Formula	Symmetry	System	Theory	Remark	Result
ordered In$_{0.5}$Al$_{0.5}$P$_{0.75}$As$_{0.25}$	P$\bar{4}$m2	-	B3LYP	-	calculated electronic band gap 2.40 eV
rhombohedral Ca$_2$PI(10$\bar{1}$4) with a face-centered cubic Pd(111) overlayer, lattice match 4	-	-	r²SCAN+rVV10	this method failed a lab check: work of separation	interface separation energy 1.95 J/m2
Sc$_2$Au$_2$Zn$_3$	C2/m	-1.2% biaxial strain parallel to (100)	DFT (r2SCAN)	-	longest center-to-vertex distance in the Zn coordination polyhedron 2.683 Å; ε$_⊥$ (normal to the (100) plane) 1.523 %
Ca6MgAg5	P2/m	-	DFT (r2SCAN)	-	calculated electronic band gap 0.00 eV
ordered Hg$_{0.5}$Zn$_{0.5}$Te	Cm	-	r²SCAN+rVV10 and r²SCAN	signs depend on the cell's orientation	piezoelectric charge coefficient d11 1.4 pC/N; piezoelectric charge coefficient d12 -1.1 pC/N; piezoelectric charge coefficient d13 -0.3 pC/N; piezoelectric charge coefficient d15 2.0 pC/N; piezoelectric charge coefficient d24 -1.1 pC/N; piezoelectric charge coefficient d26 -0.8 pC/N
Ba$_2$TeF$_2$	I4/mmm	electrons in the conduction band	HSE06 + spin-orbit coupling	-	thermopower S with 1e+18 carriers/cm³ at 900 K -610 μV/K; thermopower S with 1e+19 carriers/cm³ at 900 K -413 μV/K; thermopower S with 1e+20 carriers/cm³ at 900 K -227 μV/K; thermopower S with 1e+21 carriers/cm³ at 900 K -95 μV/K
cubic ZnS(110)/tetragonal CuGaSe$_2$(110) heterojunction	-	-	r²SCAN+rVV10	-	valence band step from CuGaSe$_2$ to ZnS -1.39 eV
V$_2$SiO$_5$	Fddd	neutral O vacancy ($\mathrm{Vac_{O}}$), 32h position, fractional coordinates 0.0, 0.0, 0.3, under oxygen-rich conditions	r²SCAN+U	-	Δμ$_{tot}$ 0.0 Bohr magnetons
HfSn$_3$S$_4$Se$_4$	P3m1	-	HSE06+D3(BJ)	-	V/N 23.2 A^3/atom
K$_3$ScSi$_2$O$_7$	P6$_3$/mmc	-	r²SCAN shifted to the HSE06 gap	-	photon energy hν at the 1 per micron onset of direct absorption 6.39 eV; calculated absorption onset energy minus bandgap 1.14 eV; photon energy hν at the 10 per micron onset of direct absorption 6.63 eV; direct-transition absorption coefficient α(589 nm) 0.00 per μm; ideal solar conversion efficiency of a 0.5 micron thick PV cell without phonon-assisted absorption 0.0 %
Co$_2$Ni$_5$Pt$_4$	C2/m	-	DFT (r2SCAN)	-	formation energy from the elements -0.02 eV atom⁻¹
silicon monoselenide (SiSe)	P6$_3$mc	-	DFT (r2SCAN)	doubtful: it includes the strain energy of another functional's geometry	ΔE relative to Cmc21 644.6 meV/atom
Ba$_6$Zn$_2$Al	Immm	-	DFT (r2SCAN)	-	formation energy from the elements -0.11 eV atom⁻¹
Rb$_4$BeH$_6$	Cm	-	DFT (r2SCAN)	-	Be–H nearest-neighbor distance 1.46 Å; Rb–H nearest-neighbor distance 2.68 Å
Sr$_2$HfGeO$_6$	P4/mmm	(001) surface plane, SrO termination above GeO$_2$, from the bulk band edges	hybrid DFT (HSE06)	-	surface electron affinity 0.75 eV
Mg$_3$Te$_2$Se	Cc	Eu substituting for Mg ($\mathrm{Eu_{Mg}}$), Wyckoff position 4a at (0, 0.07, 0), chemical potentials most favourable to the defect	r²SCAN+rVV10 with HSE06 band edges	-	defect formation energy with E$_F$ halfway between the VBM and CBM 1.15 eV